DFT results

In experiments on TiO2 (phase not stated), the heat capacity is 56.7 J/(mol K) (298 K). r2SCAN, harmonic, at constant volume predicts that TiO2 (titanium oxide) (space group P-1) has a constant-volume heat capacity at 298 K (r2SCAN, harmonic approximation) of 54.9 J/(mol K).

r2SCAN+rVV10, harmonic, at constant volume predicts that orthorhombic TeF6 has a constant-volume heat capacity at 298 K (r2SCAN, harmonic approximation) of 135.1 J/(mol K).

r2SCAN, harmonic, at constant volume gives Zn3BeO4 (zinc beryllium oxide) (space group I-42m) a constant-volume heat capacity at 298 K (r2SCAN, harmonic approximation) of 145.6 J/(mol K).

When MgO (Fm-3m) is measured, the heat capacity is 37.8 J/(mol K) (periclase, 300 K). r2SCAN, harmonic, at constant volume predicts that MgO (magnesium oxide) has a constant-volume heat capacity at 298 K (r2SCAN, harmonic approximation) of 36.6 J/(mol K).

r2SCAN, harmonic, at constant volume predicts that Cu3Si (copper silicide) (space group P63/mmc) has a constant-volume heat capacity at 298 K (r2SCAN, harmonic approximation) of 92.8 J/(mol K).

r2SCAN, harmonic, at constant volume predicts that HfRuB2 (hafnium ruthenium boride) (space group Pnma) has a constant-volume heat capacity at 298 K (r2SCAN, harmonic approximation) of 73.6 J/(mol K).

r2SCAN, harmonic, at constant volume predicts that Th3SeS2 (space group P-3m1) has a constant-volume heat capacity at 298 K (r2SCAN, harmonic approximation) of 139.8 J/(mol K).

r2SCAN, harmonic, at constant volume gives LuGaO3 (lutetium gallium oxide) (space group P63cm) a constant-volume heat capacity at 298 K (r2SCAN, harmonic approximation) of 96.5 J/(mol K).

r2SCAN, harmonic, at constant volume gives ordered NaIn0.5Al0.5Te2 (space group I-4) a constant-volume heat capacity at 298 K (r2SCAN, harmonic approximation) of 95.6 J/(mol K).

r2SCAN, harmonic, at constant volume gives Ba4Zr3O10 (barium zirconium oxide) (space group I4/mmm) a constant-volume heat capacity at 298 K (r2SCAN, harmonic approximation) of 359 J/(mol K).

r2SCAN, harmonic, at constant volume predicts that Ag2GeTeS2 (space group Imm2) has a constant-volume heat capacity at 298 K (r2SCAN, harmonic approximation) of 140.4 J/(mol K).

r2SCAN, harmonic, at constant volume gives rock-salt ScSe (space group Fm-3m) (at: L) a constant-volume heat capacity at 298 K (r2SCAN, harmonic approximation) of 47.4 J/(mol K).

r2SCAN, harmonic, at constant volume predicts that Y4O4S3 (space group Amm2) has a constant-volume heat capacity at 298 K (r2SCAN, harmonic approximation) of 230 J/(mol K).

r2SCAN+rVV10, harmonic, at constant volume gives half-Heusler ThPtSn (element: Pt) a constant-volume heat capacity at 298 K (r2SCAN, harmonic approximation) of 72.9 J/(mol K).

r2SCAN+rVV10, harmonic, at constant volume predicts that Si2TeS3 (space group C2) has a constant-volume heat capacity at 298 K (r2SCAN, harmonic approximation) of 126.0 J/(mol K).

Experimentally, BeSO4 (I-4) has a heat capacity of 85.69 J/(mol K) (298 K). r2SCAN+rVV10, harmonic, at constant volume gives BeSO4 (space group R-3) a constant-volume heat capacity at 298 K (r2SCAN, harmonic approximation) of 84.0 J/(mol K).

r2SCAN, harmonic, at constant volume gives CdIn7 (space group Fm-3m) a constant-volume heat capacity at 298 K (r2SCAN, harmonic approximation) of 197.6 J/(mol K).

r2SCAN, harmonic, at constant volume predicts that Eu2Cu3Ag6In8 intermetallic (space group R-3m) has a constant-volume heat capacity at 298 K (r2SCAN, harmonic approximation) of 464 J/(mol K).

When MoO2 (P21/c) is measured, the heat capacity is 55.98 J/(mol K) (298 K). r2SCAN, harmonic, at constant volume predicts that MoO2 (molybdenum oxide) (space group Pnma) has a constant-volume heat capacity at 298 K (r2SCAN, harmonic approximation) of 52.8 J/(mol K).

r2SCAN+rVV10, harmonic, at constant volume gives Ag2CuSbTe4 (space group I-42m) (element: Te) a constant-volume heat capacity at 298 K (r2SCAN, harmonic approximation) of 194.4 J/(mol K).

r2SCAN, harmonic, at constant volume predicts that Ni5Zn2Ge (nickel zinc germanide) (space group I4/mmm) has a constant-volume heat capacity at 298 K (r2SCAN, harmonic approximation) of 186.4 J/(mol K).

r2SCAN+rVV10, harmonic, at constant volume gives Th2BI2 (space group R-3m) a constant-volume heat capacity at 298 K (r2SCAN, harmonic approximation) of 118.0 J/(mol K).

r2SCAN, harmonic, at constant volume gives Ba3O2Cl (space group P-3m1) a constant-volume heat capacity at 298 K (r2SCAN, harmonic approximation) of 142.2 J/(mol K).

r2SCAN, harmonic, at constant volume gives ZrMoN2 (zirconium molybdenum nitride) (space group P63/mmc) a constant-volume heat capacity at 298 K (r2SCAN, harmonic approximation) of 77.2 J/(mol K).